{"formula": "ScIrCo2", "sg": "P4/mmm", "xc": "MACE-MPA-0 (machine-learned potential)", "energy of formation [eV per atom]": -0.3}
{"formula": "Na3WO4Cl", "sg": "P4/nmm", "xc": "DFT-r2SCAN", "field gradient Vzz (Cl) [×10²¹ V/m²]": -2.06, "field gradient's asymmetry (Cl)": 0.00, "quadrupole coupling size (Cl) [MHz]": 4.06, "highest NQR line (Cl) [MHz]": 2.03}
{"formula": "GePbC", "sg": "I4_1md", "xc": "DFT-r2SCAN", "remark": "doubtful: it includes the strain energy of another functional's geometry", "energy of formation [eV per atom]": 0.9}
{"formula": "Sr2Ti2O5", "sg": "Cc", "xc": "r2SCAN+U", "energy above hull [meV/atom]": 60, "density [g/cm³]": 4.57}
{"formula": "Zn3Ag5Al4", "sg": "Cm", "xc": "SevenNet-l3i5 (machine-learned potential)", "bulk modulus [GPa]": 84}
{"formula": "Ca2CdZnSe4", "sg": "Fmm2", "xc": "DFT-r2SCAN", "onset of strong absorption (10 per μm) [eV]": 3.273, "reflectance at 589 nm [%]": 18.79, "refractive index at 589 nm": 2.530, "extinction coefficient at 589 nm": 0.006, "refractive index at 193 nm": 1.779, "extinction coefficient at 193 nm": 1.368}
{"formula": "LaYSi2O7", "sg": "C2/c", "case": "C2 order with 33% unlike pairs", "xc": "MGGAC", "remark": "doubtful", "hole mass (harmonic mean over directions) [m_e]": 2.192}
{"formula": "ZnGa4N5", "sg": "I-4", "xc": "DFT-r2SCAN", "density [g/cm³]": 6.00, "energy above competing phases [meV/atom]": 132, "cohesive energy [eV/atom]": 4.07, "states at Fermi level [per eV per atom]": 0.38}
{"formula": "CaRuO3", "sg": "R-3c", "xc": "DFT-r2SCAN", "quadrupole coupling size (Ru) [MHz]": 13.1, "highest NQR line (Ru) [MHz]": 3.93, "field gradient Vzz (O) [×10²¹ V/m²]": 9.07, "field gradient's asymmetry (O)": 0.03, "quadrupole coupling size (O) [MHz]": 5.62, "highest NQR line (O) [MHz]": 1.68}
{"formula": "Te substituting for As at the Pd(001)/GaAs(001) interface", "case": "0.78×10¹⁴ cm⁻²", "xc": "DFT-r2SCAN", "remark": "an idealized interface; this method failed its lab check on Si and Ge", "shift of the electron barrier (doped less clean) [eV]": -0.06}
{"formula": "CaMg14Al", "sg": "Amm2", "xc": "DFT-r2SCAN", "states at the Fermi level per eV per atom of its element (Ca 3d)": 0.94, "states at the Fermi level per eV per atom of its element (Al 3p)": 0.53}
{"formula": "NbWS2Se2", "sg": "Cm", "case": "phosphorus substituting for sulfur (site 3 of 4), substitution level 1/8", "xc": "r2SCAN+D3(BJ)", "lattice constant a [Å]": 25.81, "lattice constant b [Å]": 3.329, "lattice constant c [Å]": 5.761, "mean distance from the doped site to its 3 nearest neighbours [Å]": 2.405, "change in volume per atom [%]": 0.363}
{"formula": "CdZnS2", "sg": "Cm", "xc": "DFT-r2SCAN", "elastic constant (C11) [GPa]": 115, "elastic constant (C12) [GPa]": 40.5, "elastic constant (C13) [GPa]": 51.8, "elastic constant (C22) [GPa]": 106, "elastic constant (C23) [GPa]": 55.1, "elastic constant (C33) [GPa]": 104}
{"formula": "PbLu2Se4", "sg": "Pnma", "xc": "r2SCAN+rVV10", "distance to the next valence band [eV]": 0.03}
{"formula": "Co2Pt2Ni3", "sg": "C2/m", "case": "+1.6% strain applied along the [010] axis", "xc": "EAM (force field)", "energy relative to the unstrained cell [meV/atom]": 0.848, "uniaxial stress, positive in tension [GPa]": 1.497}
{"formula": "MgSeO3·2H2O", "sg": "P2_1/c", "case": "(010) slab, H (out of OH) termination above H, O (out of MgSeOH), O, O, MgSeH (out of MgSeOH), O, O (out of OH) and H", "xc": "DFT-r2SCAN", "surface energy [J/m²]": 0.5}